Within GGA-PBEsol, Ga3N2As (P3m1) is found to have a cell volume V (12 atoms) of 175.8 Å³ and a volume per atom of 14.65 Å³.
PdAuIn2 (P-3m1) was studied in vdW-DF-cx, where its cell volume V (4 atoms) equals 83.89 Å³.
B2 RuSi was studied in r²SCAN, where its cell volume V (Z = 1) equals 24.74 Å³.
Within HSE06+D3(BJ), Sc2SeO5 (Aem2, no. 39) is found to have a cell volume V of 770.9 Å³ and a number of formula units Z of 8.
Ca2CoAg (P4/mmm) was studied in PET-OMat-S (machine-learned potential), where its cell volume V (4 atoms) equals 90.92 Å³ and its volume per atom equals 22.73 Å³.
Within GGA-PBEsol, Mg2Pd (P-3m1, no. 164) is found to have a cell volume V of 103.0 Å³, a number of formula units Z of 2 and a volume per atom of 17.16 Å³.
KAlS2 (C2/c) was studied in GGA-PBE, where its cell volume V (Z = 4) equals 450.6 Å³.
BaIrGaGe2 (Imm2, no. 44) was studied in r²SCAN, where its cell volume V equals 215.6 Å³ and its number of formula units Z equals 2.
CdHgS2 (P3m1, no. 156) was studied in PBE+D3(BJ), where its cell volume V (4 atoms) equals 103.8 Å³.
SrCuAs (P63/mmc, no. 194) was studied in PET-OMAD-S (machine-learned potential), where its cell volume V (Z = 2) equals 130.2 Å³ and its volume per atom equals 21.70 Å³.
Zn3CdSn8 (Pm-3m) was studied in vdW-DF3-opt1, where its cell volume V equals 304.1 Å³ and its number of atoms in the cell equals 12.
Within GGA-PBEsol, Ni5GaP (P4/mmm) is found to have a cell volume V of 78.18 Å³, a number of atoms in the cell of 7 and a volume per atom of 11.17 Å³.